- Ti2Pd4Cu3 (space group C2/m): r²SCAN enthalpy of formation -0.44 eV per atom
- RbTlZn2P2 (space group P-3m1): HSE (remark: doubtful: it includes the strain energy of another functional's geometry) enthalpy of formation -0.28 eV per atom
- Ba12BiV7O30(O2) (space group Cm): r²SCAN enthalpy of formation -2.96 eV per atom
- Cr3GeN (space group P-4m2): r²SCAN enthalpy of formation -0.30 eV per atom
- Ca3Te2Se (space group Immm): r²SCAN+rVV10 enthalpy of formation -2.04 eV per atom
- V5Mo4Pd (space group P4/mmm): r²SCAN enthalpy of formation -0.12 eV per atom
- V4O5 (space group P41): r²SCAN+U enthalpy of formation -2.32 eV per atom
- thortveitite-type Sc2Ge2O7: GGA-PBEsol enthalpy of formation -2.64 eV per atom
- Ta2Nb5N7 (space group P-6m2): MACE-MPA-0 (machine-learned potential) enthalpy of formation -1.09 eV per atom
- Rh3CoCu6Al2 (space group Cm): HSE enthalpy of formation -0.35 eV per atom
- Fe3V5O16 (space group P2): r²SCAN+U enthalpy of formation -2.14 eV per atom
- TaRu3Si2 (space group P4/mmm): PET-OMat-S (machine-learned potential) enthalpy of formation -0.54 eV per atom
- Sr2FeWO6 (space group Fm-3m), spins ferromagnetic: GGA-PBEsol enthalpy of formation -2.43 eV per atom
- ZrP2Se6 (space group P42/m): r²SCAN+rVV10 enthalpy of formation -0.58 eV per atom
- Lu2AuCuGe2 (space group P3m1): PET-OMAD-S (machine-learned potential) enthalpy of formation -0.72 eV per atom
- CrNi6Rh2 (space group C2/m): r²SCAN enthalpy of formation 0.01 eV per atom
- Np2AsSe (space group P4/mmm): r²SCAN enthalpy of formation -1.62 eV per atom
- Y3NiZn (space group Fmmm): r²SCAN enthalpy of formation -0.25 eV per atom
- TaNbRu2Co2Al2 (space group P-4m2), (2+2) SL: SOGGA enthalpy of formation -0.49 eV per atom
- FeNi2 (space group P-3m1): GGA-PBEsol enthalpy of formation -0.01 eV per atom
- LiBF4 (space group P3121): r²SCAN enthalpy of formation -3.17 eV per atom; vs experiment: formation enthalpy = -1876 kJ/mol (298 K)
- Sc3SiSe2 (space group C2/m), ordered variant in C2/m: MACE-MPA-0 (machine-learned potential) enthalpy of formation -1.37 eV per atom
- 2H-ScCuO2 (space group P63/mmc): MACE-MPA-0 (machine-learned potential) enthalpy of formation -2.51 eV per atom
- Pd8Ga (space group I4/mmm): r²SCAN enthalpy of formation -0.22 eV per atom
- CaGeVO4 (space group Pnma): r²SCAN+U enthalpy of formation -2.50 eV per atom
- CeSiO (space group Cmcm): r²SCAN enthalpy of formation -2.22 eV per atom
- CaIr2Sn7 (space group I4/mmm): PET-OMat-S (machine-learned potential) enthalpy of formation -0.32 eV per atom
- NiSCl (space group Pmmn): r²SCAN+rVV10 enthalpy of formation -0.64 eV per atom
- Na5CoSeO2 (space group P4/mmm): HSE (remark: doubtful: it includes the strain energy of another functional's geometry) enthalpy of formation -1.27 eV per atom
- MgCd2P2 (space group P-3m1): r²SCAN enthalpy of formation -0.32 eV per atom
- CaCuMgF6 (space group P-31c): r²SCAN enthalpy of formation -3.26 eV per atom
- ZrTa2Pd9 (space group I4/mmm): r²SCAN enthalpy of formation -0.59 eV per atom